compound; space group; method; ħω_p (DMFT, σ(ω) integrated from 0 to 0.5 eV) [eV]
Ti8NaO13; R-3, no. 148; r²SCAN+DMFT at 600 K with no U on the anions, paramagnetic, from the conductivity under 0.5 eV; 2.01